Calculations on Fe2N [P-3m1] with r²SCAN yield a unit cell volume (Z = 1) of 30.63 Å³.
Calculations on Cs4CuO4 [C2/m] with r2SCAN+rVV10 yield a cell volume V (18 atoms) of 408.1 Å³.
With rSCAN, we obtain for CuHg2InSe4 [I-42m] a unit cell volume (Z = 2) of 432.9 Å³.
With rVV10, we obtain for GeSnC3 [R-3m] a volume of the conventional unit cell (hexagonal axes, 30 atoms) of 394.0 Å³.
Calculations on La2PdCuGe2 [P-6m2] with TM yield a volume of the conventional unit cell (Z = 1) of 131.9 Å³ and a volume per atom of 21.98 Å³.
With rev-vdW-DF2, we obtain for Ge4S2SeTe [Pm] a conventional cell volume of 188.3 Å³ and a number of formula units Z of 1.
Calculations on C10H14N8NiO2 [C2/m] with r2SCAN+rVV10 yield a unit-cell volume of 698.6 Å³, a number of atoms in the cell of 70 and a volume per atom of 9.980 Å³.
Calculations on Ba2HfPtO6 [Fm-3m] with GGA-PBEsol yield a unit-cell volume (40 atoms) of 537.2 Å³ and a volume per atom of 13.43 Å³.
Calculations on C6N6S3 [P21] with r2SCAN+D3(BJ) yield a unit cell volume (30 atoms) of 489.0 Å³.
Calculations on BaRuRhP2 [I-4m2] with HSE06 yield a cell volume of 196.5 Å³ and a number of atoms in the cell of 10.
With GGA-PBEsol, we obtain for CaV2O5 [Pmmn] a unit-cell volume (16 atoms) of 195.7 Å³ and a volume per atom of 12.23 Å³.
Calculations on In3AlAs2Bi2 [P3m1] with PET-OMat-S (machine-learned potential) yield a conventional cell volume of 264.2 Å³, a number of atoms in the cell of 8 and a volume per atom of 33.02 Å³.
With revPBE, we obtain for full-Heusler LiPd2Ge a unit cell volume of 229.6 Å³ and a number of atoms in the cell of 16.
With vdW-DF-cx, we obtain for hafnium ditelluride [P-3m1] a volume of the conventional unit cell of 89.46 Å³, a number of atoms in the cell of 3 and a volume per atom of 29.82 Å³.
With PW91, we obtain for CdPtAs2 [R3m] a cell volume V (hexagonal axes, Z = 3) of 305.3 Å³.
Calculations on TaCoSi [Pnma] with r2SCAN+rVV10 yield a volume of the conventional unit cell of 155.4 Å³, a number of formula units Z of 4 and a volume per atom of 12.95 Å³.
With SevenNet-l3i5 (machine-learned potential), we obtain for scandium aluminate [R3c] a volume of the conventional unit cell (hexagonal axes, Z = 6) of 301.5 Å³.
Calculations on VPd9Ag2 [P4/mmm] with r²SCAN yield a volume of the unit cell of 181.8 Å³, a number of atoms in the cell of 12 and a volume per atom of 15.15 Å³.
With GGA-PBEsol, we obtain for TiNb2N3 [P-6m2] a unit cell volume (6 atoms) of 61.70 Å³ and a volume per atom of 10.28 Å³.
With LDA, we obtain for MgZn3S4 [P3m1] a unit cell volume of 154.9 Å³ and a number of formula units Z of 1.
Calculations on YBe[BO3(OH)](OH) [P21] with r2SCAN+rVV10 yield a unit-cell volume (40 atoms) of 329.2 Å³.
Calculations on Ge2SSe [R-3m] with r²SCAN yield a cell volume V (hexagonal axes) of 249.9 Å³ and a number of atoms in the cell of 12.
Calculations on AlB2-type niobium diboride with GGA-PBEsol yield a conventional cell volume (3 atoms) of 27.28 Å³ and a volume per atom of 9.092 Å³.
Calculations on Ta5VPt2 [P-4m2] with r²SCAN yield a cell volume V of 134.3 Å³ and a number of formula units Z of 1.
With GGA-PBE, we obtain for Ga3O4 [Fd-3m] a unit cell volume (Z = 8) of 638.9 Å³.
Calculations on Zr2OsSi2 [C2/m] with r2SCAN+rVV10 yield a unit cell volume (Z = 4) of 338.8 Å³.
Calculations on Y2HfSi [P4/mbm] with r²SCAN yield a cell volume (Z = 16) of 1636 Å³ and a volume per atom of 25.56 Å³.
With r²SCAN, we obtain for NaTa(BO3)2 [P-31c] a unit cell volume (Z = 2) of 222.2 Å³.
Calculations on HfNbC2 [P4/mmm] with PET-OMAD-S (machine-learned potential) yield a unit-cell volume of 46.29 Å³ and a number of formula units Z of 1.
With PET-MAD-S 1.6 (machine-learned potential), we obtain for alpha-cristobalite silicon dioxide a unit cell volume (Z = 4) of 172.4 Å³ and a volume per atom of 14.37 Å³.
Calculations on SrCa3Mn8O16 [P1] with r2SCAN+U yield a unit cell volume of 308.8 Å³ and a number of formula units Z of 1.
Calculations on Nb14WMn [P4/mmm] with r²SCAN yield a unit cell volume of 282.2 Å³, a number of formula units Z of 1 and a volume per atom of 17.64 Å³.